Calculated properties

| Formula | Space group | Case | Theory | Result |
|---|---|---|---|---|
| tetragonal La$_2$Pd$_3$InGa$_4$ | #115 | - | r2SCAN | La 5d projected DOS at the Fermi level (states/eV per La atom) 0.78; La 4f projected DOS at the Fermi level (states/eV per La atom) 0.080; Pd 4d projected DOS at the Fermi level (states/eV per Pd atom) 0.22; In 5s projected DOS at the Fermi level (states/eV per In atom) 0.014; In 5p projected DOS at the Fermi level (states/eV per In atom) 0.25; Ga 4s projected DOS at the Fermi level (states/eV per Ga atom) 0.032 |
| MgCoIrGa | F-43m | - | r2SCAN | shortest Co–Ga distance 2.60 angstrom; shortest Mg–Co distance 2.60 angstrom; shortest Mg–Ir distance 2.60 angstrom |
| tetragonal La$_4$Si$_2$O$_7$S$_3$ | #141 | calculated at 600 K | r2SCAN | median heat-carrier MFP 11 nm; κ-weighted median phonon speed 2.7 km/s; median lifetime of the phonons responsible for heat conduction 3.0 ps |
| Sr2CuAu3Sn4 | P-4m2 | - | r2SCAN | density of electronic states at ε$_F$ 0.35 per eV per atom |